DFT results

Bi$_4$Se$_3$(0001)/TaC(100)
functional: r2SCAN+rVV10
ideal work of separation (W$_{sep}$): 0.75 J/m2
shortest interatomic distance across the interface: 2.79 Å
contact potential across the interface: 1.63 eV

triclinic tetrathiafulvalene (C$_6$H$_4$S$_4$), P = 3 GPa
functional: r2SCAN+D3(BJ)
remark: doubtful
electron effective mass: 2.14 m_e